[r2SCAN+rVV10] C₁₁H₁₂CuMoN₂O₉P₂ (space group P-1): unit-cell volume = 762.3 Å³, number of formula units Z = 2, volume per atom = 10.03 Å³